DFT results

According to r2SCAN+rVV10 with HSE06 band edges, Pnma SrHfO3(001) on R-3m Ba3Nb2O8(01-12) has a valence band offset (film relative to the substrate) of 0.493 eV and a conduction band offset (film relative to the substrate) of 0.0455 eV. At the PET-MAD-S 1.6+D3(BJ) (machine-learned potential) level, W₂Mo₂Se₇S (space group Cm) (-0.5% [001] uniaxial strain) shows a lowest ω_opt(Γ) (< 0 if imaginary) of 18.14 1/cm. According to r²SCAN, BaWF6 (space group Fm-3m) (-1% uniaxial strain along [001]) (remark: without LO-TO splitting) has a highest phonon wavenumber at q = 0 (without LO–TO splitting) of 638 1/cm. At the GGA-PBEsol level, HfAuGa (space group F-43m) shows an elastic modulus C44 of 72.88 GPa, a Poisson's ratio (Voigt–Reuss–Hill average) of 0.322, a longitudinal sound velocity v_l (polycrystalline) of 4.109 km/s, a polycrystalline transverse sound velocity of 2.107 km/s and a Debye temperature from elastic constants of 259.7 K.